Simulation summary

formula & symmetry & system & measured & method & result \\
\hline
Mn₂RuSi & F4̄3m & - & - & r2SCAN meta-GGA & gravimetric heat capacity (T = 300 K) 0.395 kJ/(kg K); electronic part of the specific heat 1.6 J/(mol K) \\
Au₃Zn₈ & C2/m & - & - & r2SCAN meta-GGA & E_above_hull 31 meV per atom; E_coh per atom 2.16 eV per atom; electronic density of states at the Fermi level N(EF) 0.17 per eV per atom; bare electronic specific heat coefficient γ 4.3 mJ/(mol K²); theoretical density 11.33 g/cm³; formation energy with SOC -0.167 eV per atom \\
Ir₃RhCu & Cm & - & - & PBEsol+DMFT & Sommerfeld constant 11.915 mJ/(mol K²) \\
fcc Ni & - & (110) biaxial strain, ε∥ = +1.5%, ε⊥ = 0 & unstrained Ni (Fm-3m): Sommerfeld coefficient = 7 mJ/(mol K²) (low-temperature calorimetry) & PBEsol+DMFT & Sommerfeld constant 24.04 mJ/(mol K²) \\
KLiSe & P4/nmm & - & - & PET-OMAD-S (machine-learned potential) & lowest optical-branch frequency at the BZ center (negative for an imaginary mode) 89.96 1/cm; orientation-averaged linear thermal expansion coefficient αL(300 K) 29.80 10⁻⁶/K; α⊥c(300 K) 25.03 10⁻⁶/K; linear thermal expansivity along c at 300 K 39.35 10⁻⁶/K; Grüneisen parameter at 300 K 1.351; Cp at 300 K 72.03 J/(mol K) \\
BaB₄Se₇ & Pmn2₁ & - & - & r2SCAN meta-GGA & phonon entropy at 50 K 35 J/(mol K); phonon entropy at 100 K 108 J/(mol K); phonon entropy at 200 K 229 J/(mol K); phonon entropy at 298 K 320 J/(mol K); phonon entropy at 600 K 506 J/(mol K); phonon entropy at 1000 K 654 J/(mol K) \\
Co₃Ni & P6₃/mmc & - & - & r2SCAN, harmonic, at constant volume & harmonic heat capacity at 298 K by r2SCAN 90.8 J/(mol K) \\
ZrGeSb & P4/nmm & - & - & r2SCAN meta-GGA & CV,m at 50 K 22.2 J/(mol K); CV,m at 100 K 51.0 J/(mol K); CV,m at 200 K 67.5 J/(mol K); CV,m at 298 K 71.4 J/(mol K); CV,m at 600 K 74.1 J/(mol K); CV,m at 1000 K 74.4 J/(mol K) \\
V₂Ga₃ & P1̄ & - & - & PBEsol+DMFT & Sommerfeld constant 6.080 mJ/(mol K²) \\
VO & Pmmn & - & VO (NaCl type, Fm-3m): heat capacity = 45.501 J/(mol K) (298.15 K) & r2SCAN+U, quasi-harmonic to first order, at constant pressure, with the electrons' part, if any & heat capacity at constant pressure at 300 K (r2SCAN+U) 39.8 J/(mol K) \\
VSi & P2₁3 & - & - & PBEsol+DMFT & Sommerfeld constant 2.754 mJ/(mol K²) \\
Cu3NbSe2Te2 & Cmm2 & - & - & PET-OMAD-S (machine-learned potential) & lowest optical-branch frequency at the BZ center (negative for an imaginary mode) 63.06 1/cm; orientation-averaged linear thermal expansion coefficient αL(300 K) 10.44 10⁻⁶/K; Grüneisen parameter at 300 K 0.691; Cp at 300 K 190.96 J/(mol K); entropy at 298.15 K 300.40 J/(mol K) \\